First-principles data

Formula; Symmetry; Theory; Remark; Result
SnO; Cmce; rev-vdW-DF2; -; "unit cell volume 290.2 Å³; number of atoms in the cell 16"
post-perovskite MgGeO3; Cmcm; GGA-PBEsol; -; "unit cell volume 183.5 Å³; number of atoms in the cell 20"
AlSi; F-43m; r²SCAN; -; "unit cell volume 186.9 Å³; number of atoms in the cell 8"
AlGa3InP3As2; C222; GFN1-xTB (tight binding); -; "unit cell volume 920.4 Å³; number of formula units Z 4; volume per atom 23.01 Å³"
GaY3N4; Cmmm; CHGNet 0.3.0 (machine-learned potential); -; "unit cell volume 219.9 Å³; number of formula units Z 2"
Pt5Ge2; C2/c; r²SCAN; -; unit cell volume (Z = 4) 453.9 Å³
Ni2GeSi; Pmc2_1; GGA-PBEsol; -; "unit cell volume 99.98 Å³; number of formula units Z 2; volume per atom 12.50 Å³"
In3Rh4Sc; Pmmm; r²SCAN; -; "unit cell volume 131.8 Å³; number of atoms in the cell 8"
GaB2P2Sb; P3m1; PET-OMat-S (machine-learned potential); -; "unit cell volume 101.2 Å³; number of formula units Z 1; volume per atom 16.87 Å³"
Mo2TiWS8; P-6m2; GFN1-xTB (tight binding); doubtful: it relaxed to a cell whose proportions differ from the given one's by over 8%; "unit cell volume 208.4 Å³; number of atoms in the cell 12; volume per atom 17.37 Å³"
AuRbSe2; P4/mbm; GGA-PBEsol; -; unit cell volume (8 atoms) 232.1 Å³
wurtzite gallium(III) antimonide; -; HSE06+D3; -; unit cell volume (4 atoms) 110.5 Å³
Ag2WS4; I-42m; BEEF-vdW; doubtful: it relaxed to a cell whose proportions differ from the given one's by over 8%; "unit cell volume 393.3 Å³; number of formula units Z 2; volume per atom 28.09 Å³"
NiSe (nickel(II) selenide); P6_3/mmc; r²SCAN; -; unit cell volume (Z = 4) 129.7 Å³
C6H6N6O3; P2_1/m; r²SCAN+rVV10; -; unit cell volume (42 atoms) 415.8 Å³
HfZr3Ga2; Fmm2; r²SCAN; -; "unit cell volume 483.7 Å³; number of formula units Z 4"